[DFT-PBEsol] AlCr₃Mn₂Se₈ (R-3m): unit cell volume (hexagonal axes) = 874.2 Å³, number of formula units Z = 3
[r2SCAN+SOC] Mo₃Nb₂W (P4/mmm): cell volume V = 98.27 Å³, number of formula units Z = 1, volume per atom = 16.38 Å³
[r2SCAN+D3(BJ)] Nb₂HfS₆ (P-31m): conventional cell volume (Z = 1) = 181.3 Å³, volume per atom = 20.14 Å³
[r2SCAN+rVV10] Rb2CdP2O7 (P21/c): conventional cell volume = 815.0 Å³, number of formula units Z = 4, volume per atom = 16.98 Å³
[r2SCAN+rVV10] Li₂RbIBr₂ (P2₁/m): unit cell volume (12 atoms) = 374.0 Å³
[MACE-MPA-0 (machine-learned potential)] YAl3P4 (Cm): unit cell volume (Z = 2) = 366.8 Å³, volume per atom = 22.92 Å³
[DFT-r2SCAN] Ni₂Sr₂GeN (Immm): conventional cell volume = 229.4 Å³, number of formula units Z = 2
[DFT-HSE06] MoMnTa₈ (P-1): cell volume (10 atoms) = 171.2 Å³
[PET-OMAD-S (machine-learned potential)] BiSrBS₄ (C2/m): cell volume = 621.9 Å³, number of formula units Z = 4
[DFT (LDA)] Zn3CuO (Pm-3m): cell volume V = 63.87 Å³, number of formula units Z = 1
[PET-MAD-S 1.6 (machine-learned potential)] Hg4SSeTe2 (P3m1): unit cell volume = 253.4 Å³, number of atoms in the cell = 8
[PET-OMat-S (machine-learned potential)] Ga₂HgAu (Cmcm): unit cell volume = 331.0 Å³, number of formula units Z = 4
[PET-OMat-S (machine-learned potential)] TiBaSi₃O₉ (P-6c2): cell volume = 387.6 Å³, number of formula units Z = 2
[MACE-MPA-0+D3(BJ) (machine-learned potential)] Ti₂AgYO₆ (I-42m): unit cell volume (20 atoms) = 226.4 Å³, volume per atom = 11.32 Å³
[DFT-r2SCAN] chalcopyrite InAgSe₂: cell volume V = 449.0 Å³, number of atoms in the cell = 16
[rVV10] AlB5P6 (P-62m): unit cell volume = 215.4 Å³, number of atoms in the cell = 12
[PBE0] ilmenite NaBiO3 (R-3): volume of the unit cell (hexagonal axes, 30 atoms) = 430.8 Å³
[DFT-r2SCAN] Al₆Fe₆Ti (P6/mmm): volume of the conventional unit cell = 175.2 Å³, number of atoms in the cell = 13
[DFT-r2SCAN] Pb₄Ni₃ (R-3m): volume of the unit cell (hexagonal axes, Z = 3) = 431.8 Å³
[DFT-r2SCAN] AuYGd (Pnma): cell volume V (Z = 4) = 321.2 Å³
[DFT-HSE06] Cu₃LiCs₂F₁₂ (R-3m): unit cell volume (hexagonal axes) = 794.3 Å³, number of atoms in the cell = 54
[DFT-PBEsol] PdPtNi₂ (C2/m): cell volume = 102.8 Å³, number of formula units Z = 2
[DFT-r2SCAN] InZr₂C MAX phase (P6₃/mmc): unit cell volume (Z = 2) = 147.3 Å³, volume per atom = 18.42 Å³
[HISS] Zn₃SeC₃ (P-6m2): cell volume V (Z = 1) = 91.45 Å³
[DFT-r2SCAN] Mo₃Hf₂Si (P6₃/mmc): volume of the unit cell (Z = 2) = 205.9 Å³
[DFT-HSE06] MnI₂ (P-3m1): unit cell volume (3 atoms) = 114.9 Å³
[MACE-MPA-0 (machine-learned potential)] GaInPSb (R3m): cell volume (hexagonal axes, 12 atoms) = 343.9 Å³, volume per atom = 28.66 Å³
[DFT-r2SCAN] Ni₂NpSi₂ (I4/mmm): unit cell volume = 149.2 Å³, number of formula units Z = 2
[MACE-MPA-0 (machine-learned potential)] CuRu₂Hf₃ (P4/mmm): unit cell volume = 102.7 Å³, number of formula units Z = 1
[rVV10] C3H3BrN2O3 (P21/m): unit-cell volume = 280.8 Å³, number of formula units Z = 2
[DFT-PBE] ZnMg₂O₃ (C2/m): volume of the conventional unit cell (24 atoms) = 235.0 Å³
[SevenNet-l3i5 (machine-learned potential)] In2CO (P-6m2): unit cell volume (4 atoms) = 63.01 Å³